DFT results

r2SCAN meta-GGA gives rhombohedral Na<sub>4</sub>Sc<sub>3</sub>AlS<sub>8</sub> (space group R-3m, No. 166) an energy above the convex hull of 31 meV per atom, an E<sub>coh</sub> of 4.56 eV per atom and a mass density of 2.70 g/cc.
r2SCAN meta-GGA gives La6Ti2O5S8 (space group P21/m) an energy above the convex hull of 3 meV per atom, an E<sub>coh</sub> of 6.24 eV per atom and a mass density of 5.02 g/cc.
r2SCAN meta-GGA predicts that orthorhombic Lu<sub>2</sub>ZrO<sub>5</sub> (space group Cmcm, No. 63) has an energy above the convex hull of 37 meV per atom, an E<sub>coh</sub> of 7.36 eV per atom and a mass density of 7.24 g/cc.
r2SCAN+U predicts that CuFe3(PO4)4 (space group Pm) has an energy above the convex hull of 51 meV per atom and a mass density of 3.61 g/cc.
r2SCAN+rVV10 predicts that orthorhombic CuP<sub>2</sub>Se (space group Pbca, No. 61) has an energy above the convex hull of 0.0 meV per atom, an E<sub>coh</sub> of 3.65 eV per atom and a mass density of 4.49 g/cc.
r2SCAN meta-GGA predicts that monoclinic Li<sub>3</sub>Mn<sub>2</sub>TaS<sub>6</sub> (space group C2/m, No. 12) has an energy above the convex hull of 26 meV per atom, an E<sub>coh</sub> of 4.35 eV per atom, a mass density of 4.07 g/cc and a ΔE<sub>f</sub> with SOC of -1.272 eV per atom.
r2SCAN+rVV10 gives triclinic KCu<sub>2</sub>TcCl<sub>8</sub> (space group P-1, No. 2) an energy above the convex hull of 37 meV per atom, an E<sub>coh</sub> of 3.33 eV per atom and a mass density of 3.09 g/cc.
r2SCAN+rVV10 predicts that monoclinic Au<sub>2</sub>ZrTe<sub>3</sub> (space group C2/m, No. 12) has an energy above the convex hull of 26 meV per atom, an E<sub>coh</sub> of 4.05 eV per atom, a mass density of 8.87 g/cc and a ΔE<sub>f</sub> with SOC of -0.523 eV per atom.